r2SCAN run on Ba2Pd2SeS3 (space group Pm) finished: unit cell volume = 212.4 Å³, number of formula units Z = 1, volume per atom = 26.55 Å³
rVV10 run on ScSbSe2Te (space group Cm) finished: unit cell volume (20 atoms) = 570.6 Å³
PET-OMAD-S (machine-learned potential) run on BiSO (space group I4/mmm) finished: unit cell volume = 221.3 Å³, number of formula units Z = 4, volume per atom = 18.44 Å³
PBE run on ZrNb2TaN4 (space group Cm) finished: unit cell volume (Z = 2) = 181.0 Å³